1. SrMgAl (space group #74): DFT (r2SCAN) field gradient Vzz (Sr) 1.45 ×10²¹ V/m², field gradient's asymmetry (Sr) 0.94, quadrupole coupling size (Sr) 10.7 MHz, highest NQR line (Sr) 1.64 MHz, field gradient Vzz (Mg) 0.24 ×10²¹ V/m², field gradient's asymmetry (Mg) 0.51
2. cubic perovskite barium stannate, tin vacancy defect (VSn): r2SCAN with HSE06 band edges unpaired electrons (charge -4) 0.00
3. Zr3CuC (space group #63): DFT (r2SCAN) wavelength (dip in reflectance) 470 nm, reflectance (dip in reflectance) 35 %
4. fluorite ceria, ε_biax = +1% in the (111) plane: DFT (r2SCAN) lowest optical phonon at the zone centre (negative if imaginary) 260.7 cm⁻¹, mean lattice thermal conductivity at 300 K 12.78 W/(m K), lattice thermal conductivity across the c axis at 300 K 12.41 W/(m K), lattice thermal conductivity along the c axis at 300 K 13.51 W/(m K), mean lattice thermal conductivity at 300 K with a single isotope of each element 12.79 W/(m K); vs experimental value: unstrained CeO2 (Fm-3m): thermal conductivity 12.1 W/(m K) (ceramic, 99+% pure, density 7.0 g/cm3), thermal conductivity 11.7 W/(m K) (320 K), thermal conductivity 11.5 W/(m K) (ceramic, 311 K, not fully dense, bulk density 6.20 g/cm3, high vacuum apparatus)
5. Zr6ScGa2N3 (space group #12): r2SCAN+rVV10 volume 16.6 Å³ per atom
6. AgAlTe2 (space group I-42d), -0.8% biaxial strain in the (110) plane: HISS+SOC calculated smallest direct gap 2.283 eV; vs experimental value: unstrained AgAlTe2 (chalcopyrite, I-42d): band gap 2.35 eV
7. Ba4Re6O19 (space group I23): DFT (r2SCAN) absorption of a small sphere in water (400 to 700 nm) 16 μm²/μm³, absorption of a small sphere in water (700 to 1350 nm) 20 μm²/μm³
8. BaV3O8 (space group P-1): r2SCAN+U shear modulus 35.0 GPa, Young's modulus 85.9 GPa, Poisson ratio 0.23, density 4.34 g/cm³, hydrostatic bulk modulus 48.6 GPa, universal anisotropy index 2.1
9. InSn2I5 (space group I4/mcm): r2SCAN+rVV10 volume 36.6 Å³ per atom
10. LiSrB3S6 (space group #9): DFT (r2SCAN) (remark: signs depend on the cell's orientation) Pockels coefficient (r62) -1.32 pm/V, Pockels coefficient (r51) -1.02 pm/V, Pockels coefficient (r21) -1.01 pm/V, Pockels coefficient (r11) 0.85 pm/V, Pockels coefficient (r31) -0.74 pm/V, Pockels coefficient (r42) 0.63 pm/V
11. La3SnC2 (space group #139): DFT (r2SCAN) formation energy -0.27 eV per atom
12. Tl4I3F (space group #71): r2SCAN+rVV10 field gradient Vzz (Tl) -2.75 ×10²¹ V/m², field gradient's asymmetry (Tl) 0.91, field gradient Vzz (F) -4.10 ×10²¹ V/m², field gradient's asymmetry (F) 0.01
13. Pd2Pt5Ag (space group #55): DFT (r2SCAN) resistivity times mean free path along worst axis 9.73 ×10⁻¹⁶ Ω m²
14. Ag2HPS4 (space group #1): TASK (remark: doubtful) hole mass (harmonic mean over directions) 1.232 m_e
15. β′-AgZn: DFT (r2SCAN) (remark: without LO-TO splitting) highest zone-center phonon 155 cm⁻¹
16. SrY4Pd5 (space group #123): DFT (r2SCAN) elastic constant (C11) 126 GPa, elastic constant (C12) 56.7 GPa, elastic constant (C13) 55.2 GPa, elastic constant (C33) 133 GPa, elastic constant (C44) 24.5 GPa, elastic constant (C66) 29.6 GPa